{"formula": "Y₅Rh₄Pd", "sg": "P4/mmm", "xc": "r²SCAN", "mean Bader charge on yttrium atoms [e]": 1.62, "mean Bader charge on rhodium atoms [e]": -1.65, "mean Bader charge on palladium atoms [e]": -1.50}